Computed values

Crystal  Space group  Theory  Result
Rb2NiNp3O12 (rubidium nickel neptunium oxide)  C2/m  r2SCAN+U  unit cell volume 615.2 Å³; number of atoms in the cell 36
Ba3Pt3AlZn2In3  Cm  PET-OMat-S (machine-learned potential)  cell volume 655.2 Å³; number of formula units Z 2; volume per atom 27.30 Å³